a-Ge$_{50}$Te$_{30}$Sn$_{15}$Sb$_5$ by r2SCAN+rVV10 (remark: a learned potential made the glass; this method failed its lab check; its conductivities tend to be low) => κ$_{AF}$(600 K) 0.196 W/(m K)